Ni$_{3}$Cu$_{2}$Pt$_{2}$Rh (space group C2/m, monoclinic); DFT-r2SCAN; conventional cell volume: 198.6 Å³; number of formula units Z: 2